DFT results

| compound | symmetry | method | remark | result |
|---|---|---|---|---|
| CaNb2Pt2 | I4/mmm | MS-B86bl | - | unit cell volume (Z = 2) 206.9 Å³ |
| GaAlN2 | P3m1 | AM05 | - | unit cell volume (8 atoms) 88.12 Å³ |
| CaTa8C8 | Cmmm | r2SCAN | - | unit cell volume 469.2 Å³; number of atoms in the cell 34; volume per atom 13.80 Å³ |
| N-phase NaNbO3 | - | PBE | - | unit cell volume (hexagonal axes, Z = 6) 370.0 Å³ |
| NpF3 | P63/m | PET-OMat-S+D3(BJ) (machine-learned potential) | - | unit cell volume (8 atoms) 126.6 Å³ |
| In3GaAl2P4As2 | Cm | r2SCAN | - | unit cell volume 569.7 Å³; number of formula units Z 2; volume per atom 23.74 Å³ |
| IrLi3N | Pm-3m | PBE | - | unit cell volume (Z = 1) 56.87 Å³ |
| GeSi2As | R-3m | r²SCAN+D4 | - | unit cell volume (hexagonal axes) 528.7 Å³; number of atoms in the cell 24 |
| BaAg2Ga | P63/mmc | r2SCAN | - | unit cell volume (Z = 2) 212.6 Å³; volume per atom 26.58 Å³ |
| HfTa2Se6 | C2/m | r²SCAN+rVV10 | - | unit cell volume 414.7 Å³; number of formula units Z 2; volume per atom 23.04 Å³ |
| La2Bi2Th5O10 | I4/mmm | HSE06 | - | unit cell volume (Z = 2) 694.6 Å³ |
| Ca2TiSnO6 | P4/mmm | MACE-MPA-0 (machine-learned potential) | - | unit cell volume (10 atoms) 125.8 Å³ |
| Au2HgGeS4 | Pmn21 | PET-OMAD-S (machine-learned potential) | - | unit cell volume 354.5 Å³; number of formula units Z 2; volume per atom 22.16 Å³ |
| LaYSe2 | P4/mmm | PET-OMAD-S (machine-learned potential) | - | unit cell volume (Z = 1) 100.7 Å³ |
| FeCoPt2 | Pmmm | PBEsol | - | unit cell volume (Z = 1) 52.75 Å³ |
| In2PAs | P-4m2 | GFN1-xTB (tight binding) | - | unit cell volume 109.0 Å³; number of formula units Z 1 |
| ZrTiSi4 | Amm2 | SevenNet-0 (machine-learned potential) | - | unit cell volume 188.7 Å³; number of atoms in the cell 12 |
| Cs2KAl3Bi3H3 | R3 | PBEsol | - | unit cell volume (hexagonal axes) 1017 Å³; number of formula units Z 3; volume per atom 28.24 Å³ |
| Na2Si2O5 | P21/c | r2SCAN | - | unit cell volume 466.2 Å³; number of atoms in the cell 36 |
| KO3Cl phase II | R3m | SevenNet-0 (machine-learned potential) | - | unit cell volume (hexagonal axes) 268.4 Å³; number of atoms in the cell 15 |
| huebnerite MnWO4 | - | r²SCAN+rVV10 | - | unit cell volume 135.1 Å³; number of formula units Z 2 |
| Na6H2ClF3 | Cm | r2SCAN | - | unit cell volume 344.8 Å³; number of atoms in the cell 24; volume per atom 14.37 Å³ |
| NiO | R-3m | SevenNet-l3i5 (machine-learned potential) | - | unit cell volume (hexagonal axes, 6 atoms) 56.50 Å³ |
| Co3Sn2AgIn2 | R3m | HSE06 | doubtful: the cell isn't fully relaxed | unit cell volume (hexagonal axes) 460.7 Å³; number of atoms in the cell 24 |